DFT results

At the r2SCAN+rVV10 level, Co2SbAsO2 (P21) shows a unit cell volume of 149.2 Å³ and a number of atoms in the cell of 12.
At the PET-OMAD-S (machine-learned potential) level, Zr2TaVGe2 (Immm) shows a conventional cell volume (Z = 2) of 206.9 Å³.
According to MACE-MPA-0+D3(BJ) (machine-learned potential), wurtzite AlN (P63mc) has a cell volume of 41.68 Å³ and a number of atoms in the cell of 4.
At the PBE level, YGaF6 (P-31c) shows a conventional cell volume (Z = 2) of 234.2 Å³ and a volume per atom of 14.64 Å³.
According to LDA, ZnO (F-43m) has a unit cell volume of 91.37 Å³, a number of formula units Z of 4 and a volume per atom of 11.42 Å³.
At the r2SCAN level, Ba2NiNbO6 (R-3m) shows a cell volume V (hexagonal axes, Z = 6) of 832.2 Å³.
According to PBEsol, ZrTiO4 (P-421m) has a cell volume of 137.6 Å³ and a number of atoms in the cell of 12.
At the HSE06 level, Ti3Ga (Pm-3n) shows a cell volume V of 129.4 Å³ and a number of atoms in the cell of 8.